First-principles data

Calculations on Ba$_{4}$NiTa$_{10}$O$_{30}$ (space group C2) with r²SCAN+U yield a magnetisation of 0.039 T.

Calculations on Fe$_{6}$CN$_{2}$ (space group C2/m) with DFT-r2SCAN yield a magnetisation of 0.68 T and a spin polarisation at Fermi level of -7 %.

With r²SCAN+U, we obtain for Ca$_{2}$NiNbO$_{6}$ (space group P2$_{1}$/m) a magnetisation of 0.10 T and a spin polarisation at Fermi level of 100 %.

Calculations on SrLa$_{7}$Mn$_{8}$O$_{24}$ (space group Pm$\bar{3}$m) with r²SCAN+U yield a magnetisation of 0.76 T and a spin polarisation at Fermi level of 100 %.

Calculations on TlPuV$_{2}$O$_{8}$ (space group C2/m) with r²SCAN+U yield a magnetisation of 0.16 T.

With DFT-r2SCAN, we obtain for La$_{2}$ZrCo$_{9}$ (space group R$\bar{3}$m) a magnetisation of 0.75 T and a spin polarisation at Fermi level of -51 %.

Calculations on MgTi4Se8 (space group C2/m) with DFT-r2SCAN yield a magnetisation of 0.080 T and a spin polarisation at Fermi level of 87 %.

With DFT-r2SCAN, we obtain for BiU$_{3}$N$_{4}$ (space group P4/mmm) a magnetisation of 0.086 T and a spin polarisation at Fermi level of 80 %.

With DFT-r2SCAN, we obtain for Pu$_{2}$Sc$_{2}$CBi$_{2}$ (space group I4/mmm) a magnetisation of 0.81 T and a spin polarisation at Fermi level of 95 %.

With r²SCAN+U, we obtain for Ag$_{5}$Co$_{3}$F$_{12}$ (space group P$\bar{6}$2m) a magnetisation of 0.44 T and a spin polarisation at Fermi level of -97 %.

Calculations on Fe$_{2}$Te (space group P$\bar{3}$m1) with r²SCAN+rVV10 yield a magnetisation of 1.18 T and a spin polarisation at Fermi level of -21 %.

Calculations on FeCo2Pt6 (space group Fmmm) with DFT-r2SCAN yield a magnetisation of 0.84 T and a spin polarisation at Fermi level of -26 %.

With r²SCAN+rVV10, we obtain for CsPuSnI6 (space group P312) a magnetisation of 0.13 T.

Calculations on Cu$_{3}$S$_{2}$ (space group R32) with DFT-r2SCAN yield a magnetisation of 0.13 T and a spin polarisation at Fermi level of -44 %.

Calculations on Ni$_{2}$MnV$_{3}$(PO$_{4}$)$_{6}$ (space group P1) with r²SCAN+U yield a magnetisation of 0.33 T.

With DFT-r2SCAN, we obtain for Eu$_{2}$Mg$_{17}$ (space group P6$_{3}$/mmc) a magnetisation of 0.006 T and a spin polarisation at Fermi level of 9 %.

Calculations on MoNi$_{2}$Rh$_{2}$ (space group C2/m) with DFT-r2SCAN yield a magnetisation of 0.16 T and a spin polarisation at Fermi level of -18 %.

With DFT-r2SCAN, we obtain for ScNi$_{2}$Pd (space group P4/mmm) a magnetisation of 0.12 T and a spin polarisation at Fermi level of -74 %.

Calculations on TiNi$_{3}$Zn$_{2}$ (space group P4/mmm) with DFT-r2SCAN yield a magnetisation of 0.089 T and a spin polarisation at Fermi level of 22 %.

With r²SCAN+U, we obtain for Sr2FePuO6 (space group P21/c) a magnetisation of 0.69 T.

With r²SCAN+U, we obtain for CsTlUBr$_{6}$ (space group P$\bar{3}$1c) a magnetisation of 0.056 T.

With r²SCAN+U+rVV10, we obtain for Rb$_{6}$VCl$_{8}$ (space group Fm$\bar{3}$m) a magnetisation of 0.066 T.

Calculations on Ca$_{4}$PtGa (space group C2/c) with DFT-r2SCAN yield a magnetisation of 0.017 T and a spin polarisation at Fermi level of 2 %.

Calculations on Gd[B(OH)$_{4}$](SO$_{4}$)·2H$_{2}$O (space group P2$_{1}$/m) with r²SCAN+rVV10 yield a magnetisation of 0.43 T.